First-principles data

Formula; Symmetry; Theory; Energy above hull [meV/atom]; Cohesive energy [eV/atom]; States at Fermi level [per eV per atom]; Unenhanced Sommerfeld coefficient [mJ/(mol K²)]; Density [g/cm³]; Formation energy with spin-orbit coupling [eV/atom]
Ru₅WTa₆; Immm; r²SCAN; 48; 7.61; 0.81; 23.0; 15.47; -0.353
Sn₂Au₂PuBa; P-3m1; r²SCAN; 0.0; 3.85; 0.57; 8.04; 10.1; -0.744